First-principles data

La2Zn2SbAsO2 (P4mm); r²SCAN; single-crystal elastic constant C11: 161 GPa; single-crystal elastic constant C12: 33.5 GPa; single-crystal elastic constant C13: 42.4 GPa; single-crystal elastic constant C33: 91.6 GPa; single-crystal elastic constant C44: 26.9 GPa; single-crystal elastic constant C66: 39.4 GPa